First-principles data

Within DFT-PBEsol, Mn₅In₂Al (I4/mmm, no. 139) is found to have a unit cell volume of 221.0 Å³ and a number of formula units Z of 2.
Pt₅Ag (Cmmm, no. 65) was studied in DFT (r2SCAN), where its unit cell volume (12 atoms) equals 186.1 Å³ and its volume per atom equals 15.51 Å³.